Simulation summary

Compound	Space group	System	Method	Remark	Result
RuZn₂Si	P6₃/mmc, no. 194	-	r2SCAN	-	450 nm reflectance 43 %; 550 nm reflectance 46 %; 633 nm reflectance 41 %; 650 nm reflectance 40 %
Mg3HfZr5N3	Cm	-	PBEsol	doubtful	average nearest-neighbor distance 2.468 Å; cell length a 5.614 Å; unit cell dimension c 7.899 Å
orthorhombic antiperovskite Sr₃SiO	-	(010) slab, terminated by half a plane of Sr, with O beneath, from the bulk band edges	HSE06	-	E_vac − E_CBM 1.13 eV
Ag₂ZnSiTe₄	I-4, no. 82	-	HSE06+SOC	-	thermopower S (undoped, a direction, 900 K) -227 μV K⁻¹; intrinsic Seebeck coefficient along the c axis at 900 K -8 μV K⁻¹
Co2NiCuN	P4/mmm	-	r²SCAN+SOC	-	orbital moment μ_L of Ni for spins parallel to the c axis 0.025 μB; orbital moment μ_L of Cu for spins parallel to the c axis 0.003 μB; orbital moment μ_L of N for spins parallel to the c axis 0.004 μB; orbital moment μ_L of Co for spins parallel to the a axis 0.071 μB
CuAl2-type FeGe₂	-	zinc at the germanium position, 1 out of 16	HSE06	-	mean density of states in a window of roughly ±0.4 eV centred on E_F 0.259 states/eV per atom; spin polarization near the Fermi level 12.06 %; net magnetic moment of the simulation cell (spin only) 17.97 μB; largest local magnetic moment (spin contribution) 2.734 μB
Tb₃GaO₆	Cmc2₁, no. 36	evaluated at temperature T = 300 K	r2SCAN	-	size of cubic forces relative to harmonic forces in per cent for classical thermal motion 16; 4ph percentage of the scattering rate of heat-carrying modes 5; percentage contribution of tunneling to thermal conductivity 6
Sr₆NbO₈	Fm-3m, no. 225	-	HSE06	-	V/N 17.1 Å³/atom
V₄Mo₄Cr	I4/mmm, no. 139	-	r2SCAN	-	logarithmic derivative of the magnetic moment with respect to volume 8.72; incompressibility K 209 GPa
Ca₄AgIn₃	P4/mmm, no. 123	-	r2SCAN	-	interband part of Im ε(ω) at a photon energy of 0.5 eV 49; interband part of Im ε(ω) at a photon energy of 0.75 eV 24; interband part of Im ε(ω) at a photon energy of 1 eV 14; interband part of Im ε(ω) at a photon energy of 1.25 eV 13; interband part of Im ε(ω) at a photon energy of 1.5 eV 15; interband part of Im ε(ω) at a photon energy of 2 eV 8.4
Li₃Nb₄VO₁₂	P1, no. 1	-	r²SCAN+U	-	volume magnetization μ_0M 0.11 T; spin polarization ratio at the Fermi level -85 %
LaY₂Cu₆	P6/mmm, no. 191	-	r2SCAN	-	shear modulus μ 18.5 GPa; E-modulus 51.5 GPa; Poisson ratio (ν) 0.39; density 6.79 g/cm^3; incompressibility K 76.6 GPa; universal anisotropy index (5G_V/G_R + K_V/K_R − 6) 0.42
TlYbSe₂	P6₃/mmc, no. 194	-	ωB97X	4f levels left out	calculated band gap 5.22 eV
tetragonal scheelite BiVO₄	-	nitrogen at the oxygen position	r²SCAN with HSE06 band edges	-	E_ZPL (electron capture, initial charge 0) 2.20 eV; structural relaxation energy after a defect of charge 0 captures an electron 0.95 eV; mean energy of the phonons coupled to electron capture by a center of charge 0 61 meV; lower limit of the Huang-Rhys parameter for electron capture at q = 0 15.5; classical NMP barrier (e⁻ capture, initial charge state 0) 0.41 eV; E_em (radiative e⁻ capture, initial charge 0) 1.25 eV
NaLiGaBr₃	P2₁/m, no. 11	-	r²SCAN+rVV10	-	calculated band gap 3.52 eV
MgTe	F-43m	-	r²SCAN+rVV10 and r²SCAN	-	frequency of the strongest Raman-active phonon 242 cm⁻¹; percentage share of the strongest Raman line in the spectrum's area 100; scattering efficiency of the strongest Raman line 19 ×10⁻⁹ per cm per sr; total Raman scattering efficiency 19 ×10⁻⁹ per cm per sr; average electronic contribution to the dielectric constant 4.97
DyMoO₄Br	P-1, no. 2	-	r2SCAN	-	electronic dielectric constant 3.78; ionic contribution to the dielectric constant 7.07; refraction index 1.94; optical anisotropy Δn 0.106; reflectance in the transparent region below the gap 0.103; electronic polarizability 14.2 Å³ per formula unit
Pb4O(BO3)(PO4)	P21/c	-	r2SCAN	-	electron mass in a direction 2° away from the perpendicular to the b–c plane 0.49 m₀; m_e* at 2° from c 1.1 m₀; effective electron mass in the b direction 3.2 m₀
Y12Fe5Pb	Immm	double counting: fixed, bands: r2scan, kelvin: 600	r²SCAN+DMFT at 600 K with a fixed double counting	-	smaller of the magnetic-ion shares of the valence and conduction band edge states in DMFT, taken as 0 when no gap exists or a wide band sets it 0.00 %
GaO	F-43m, no. 216	-	PBEsol	-	mean density of states in a window of roughly ±0.2 eV centred on E_F 0.364 states/eV per atom; average band velocity magnitude at E_F 6.178 10⁵ m/s; energy relative to the Immm phase 514.3 meV atom⁻¹
NiB	I41/amd	(112) surface, no spin	r2SCAN	-	specific surface energy 1.57 J/m²
BaCuPS₄	I-4, no. 82	-	r²SCAN+rVV10	-	density of states effective mass for electrons 4.9 m₀; electron effective density of states (Nc) at 300 K 2.7e+20 cm⁻³; spacing of the two lowest CBs 0.69 eV; hole effective mass m_h* 5.5 m₀; hole density-of-states effective mass 10 m₀; 300 K effective density of valence-band states N_V 8.5e+20 cm⁻³
Ga₂Al₂As₃Sb	Cmm2, no. 35	uniaxial strain ∥ [010]: +1%	MACE-MPA-0 (machine-learned potential)	without LO-TO splitting	highest-frequency Γ mode without LO–TO splitting 318 cm⁻¹
HfMo₂ contact on AlGaAs₂(001)	-	-	r2SCAN	-	γ_int 0.45 J/m²